ScMn<sub>2</sub>B<sub>4</sub> (#71) by r2SCAN => unit-cell volume 128.7 Å³, number of atoms in the cell 14
MnSe<sub>2</sub> (#205) by PBEsol => unit-cell volume 195.0 Å³, number of formula units Z 4
Ba<sub>2</sub>Sr<sub>2</sub>NiCu<sub>4</sub>Ga (#11) by r2SCAN => unit-cell volume 548.0 Å³, number of formula units Z 2
La3IrBe3B2 (P-62m) by r2SCAN => unit-cell volume 157.6 Å³, number of atoms in the cell 9, volume per atom 17.51 Å³
Al<sub>4</sub>NP<sub>2</sub>As (#156) by MACE-MPA-0 (machine-learned potential) => unit-cell volume 299.5 Å³, number of atoms in the cell 16
cubic perovskite LaScO3 (Pm-3m) by PBE => unit-cell volume 67.70 Å³, number of formula units Z 1, volume per atom 13.54 Å³
Ca<sub>4</sub>Sn<sub>3</sub>O<sub>10</sub> (#139) by PBEsol => unit-cell volume (Z = 2) 451.5 Å³, volume per atom 13.28 Å³
strontianite (SrCO<sub>3</sub>) by r2SCAN => unit-cell volume 258.2 Å³, number of atoms in the cell 20
Zr3TiPd12 (P-3m1) by r2SCAN => unit-cell volume (16 atoms) 251.1 Å³
In4N3As (Pmm2) by PBEsol => unit-cell volume 144.2 Å³, number of formula units Z 1, volume per atom 18.02 Å³
Pb<sub>4</sub>Sn<sub>4</sub>Se<sub>2</sub>Te<sub>3</sub>S<sub>3</sub> (#12) by CAM-B3LYP => unit-cell volume (32 atoms) 982.6 Å³
In<sub>2</sub>GaSb<sub>3</sub> (#6) by PBE => unit-cell volume (Z = 2) 411.6 Å³, volume per atom 34.30 Å³